DFT results

| Compound | Symmetry | Functional | Result |
|---|---|---|---|
| MgS2O7 | P-1, triclinic | r²SCAN | mean Bader effective charge QB of Mg 1.80 e; mean Bader effective charge QB of S 4.05 e; mean Bader effective charge QB of O -1.41 e |
| Tb5CuBi3 | P-62m, hexagonal | r2SCAN+rVV10 | mean Bader effective charge QB of Tb 1.24 e; mean Bader effective charge QB of Cu -1.17 e; mean Bader effective charge QB of Bi -1.68 e |